First-principles data

Calculations on NaSr3Pb3Cl13 (R3) with DFT (r2SCAN) yield a cell volume (hexagonal axes, Z = 3) of 1758 Å³.
With MACE-MPA-0 (machine-learned potential), we obtain for BaSrTiPbO6 (F-43m) a cell volume (Z = 4) of 570.1 Å³.